* ordered ZnSiSb₀.₅As₁.₅ (space group C2): AMSET without the carriers' screening of phonons (r²SCAN's bands fitted to HSE06's, with spin-orbit coupling) share of polar phonons in the pure crystal's scattering of electrons at 300 K 95 %, ratio of the best axis's peak power factor with electrons at 300 K by AMSET to the worst axis's at that doping 1.7, peak power factor with electrons at 300 K by AMSET along the best axis 13.9 μW/(cm K²), conductivity with 10¹⁹ electrons per cm³ at 300 K by AMSET 640 S/cm, mobility with 10¹⁹ electrons per cm³ at 300 K by AMSET 399 cm²/(V s)